First-principles data

With DFT-PBEsol, we obtain for AlHfTi6 (No. 187) a lowest optical phonon at the zone centre (negative if imaginary) of 85.64 cm⁻¹.